Simulation summary

Rh2O3(II) by GW (G0W0 from r2SCAN) -> calculated VBM–CBM gap 1.47 eV; vs experiment: Rh2O3 (I, R-3c): band gap = 1.4 eV
FrNiVF6 in Imma by r2SCAN+U -> Fr-site V_zz -3.26 ×10²¹ V/m², Fr-site field-gradient asymmetry parameter 0.79, Ni-site V_zz -3.81 ×10²¹ V/m², Ni-site field-gradient asymmetry parameter 0.08, modulus of the nickel nuclear quadrupole coupling e²Qq/h 14.9 MHz, frequency of the uppermost Ni NQR line 7.47 MHz
Sb2TeS2 in R-3m by r2SCAN+SOC (remark: The undoped crystal's own electrons and holes change the coefficient by 10 μV/K or more up to 10¹⁸ per cm³ at 600 K and up to 10¹⁹ at 900 K, and the second set's often at heavier doping and lower temperature too. Those values, of which some even have their sign reversed, hang on the gap, and on giving electrons and holes the same relaxation time. r2SCAN usually makes a gap too narrow. HSE06 gives these bands a gap of 1.08 eV) -> intrinsic S_aa(600 K) -370 μV K⁻¹, intrinsic S_aa(900 K) -232 μV K⁻¹, S_c (undoped, 600 K) 271 μV K⁻¹, S_c (undoped, 900 K) 196 μV K⁻¹
Na2PdF4 in P2_1/c by DFT (r2SCAN) -> highest infrared-active longitudinal optical mode frequency 575 cm⁻¹
LaCo2Al2B in P4/mmm by DFT (r2SCAN) -> unscreened free-carrier plasma energy ħω_p 3.55 eV, minimum unscreened plasma energy over polarizations 3.27 eV, lowest plasmon energy ħω_pl 14.83 eV, solar absorptance at zero transmittance 51 %, light transmittance τ_v of a 10 nm layer 30 %, hyperbolic spectral bandwidth Δ(ħω) 0.00 eV
C24H22Br6N4O2Pt in P-1 by r2SCAN+rVV10 -> formation energy per atom -0.18 eV atom⁻¹
Ag6HgGa in P4/mmm by hybrid DFT (HSE06) -> calculated VBM–CBM gap 0.00 eV
demicheleite-(I) (BiSI) in Pnma by r2SCAN+rVV10 -> modulus of the sulfur nuclear quadrupole coupling e²Qq/h 9.48 MHz, frequency of the uppermost S NQR line 5.13 MHz, I-site V_zz -26.4 ×10²¹ V/m², I-site field-gradient asymmetry parameter 0.59, modulus of the iodine nuclear quadrupole coupling e²Qq/h 440 MHz, frequency of the uppermost I NQR line 124 MHz
Na3CeY3Se8 in R-3m by r2SCAN+rVV10 shifted to the HSE06 gap -> calculated blueshift of the absorption onset from the bandgap 0.31 eV, direct absorption edge (α = 10 μm⁻¹) 2.65 eV, α_dir(589 nm) 0.00 per μm, theoretical maximum power conversion efficiency of a 0.5 μm thick solar cell from direct absorption 13.4 %
neptunocene (C16H16Np) by r2SCAN+rVV10 -> energy above the hull (EAH) 167 meV atom⁻¹, cohesive energy per atom 5.05 eV atom⁻¹, calculated density 2.41 g/cc, E_form (SOC) -0.030 eV atom⁻¹
Hf3O3N2 in Cm, interstitial N, in the growth that favours it most by r2SCAN with HSE06 band edges (remark: further charges may be stable) -> defect formation energy at the valence band maximum (q = +5) -2.97 eV, defect formation energy at the valence band maximum (q = +4) -2.00 eV, defect formation energy at the valence band maximum (q = +3) -1.25 eV, defect formation energy at the valence band maximum (q = +2) 0.12 eV, defect formation energy at the valence band maximum (q = +1) 1.06 eV, defect formation energy at the valence band maximum (q = 0) 2.55 eV
Ag2Zn2TeO6 in C2/m, at 8 GPa by TPSSh -> calculated min. direct gap 1.718 eV
CaLaMg2Sn2 in P-3m1 by DFT (r2SCAN) -> average Bader charge of Ca 1.27 e, average Bader charge of La 1.28 e, average Bader charge of Mg 1.36 e, average Bader charge of Sn -2.63 e
Y3RhIn3Ge2 in P-62m by DFT (r2SCAN) -> Y-site V_zz 2.45 ×10²¹ V/m², Y-site field-gradient asymmetry parameter 0.50, Rh-site V_zz 3.83 ×10²¹ V/m², Rh-site field-gradient asymmetry parameter 0.00, In-site V_zz -15.7 ×10²¹ V/m², In-site field-gradient asymmetry parameter 0.27
YS2 in C2/m, at 300 K by DFT (r2SCAN) -> a-axis lattice thermal conductivity 9.2 W/(m K), κ_L,b 7.5 W/(m K), c-axis lattice thermal conductivity 7.9 W/(m K)
MnPtPdNi in P2/m by DFT (r2SCAN) -> formation energy per atom -0.29 eV atom⁻¹